At the r²SCAN level, the 99Ru Mössbauer effect in Sc$_8$RuGa$_2$ [C2/m] shows an isomer shift against Ru metal (Ru) of 0.21 mm/s, a quadrupole coupling (Ru) of -0.93 mm/s, a field gradient Vzz (Ru) of -12.0 ×10²¹ V/m² and a field gradient's asymmetry (Ru) of 0.55.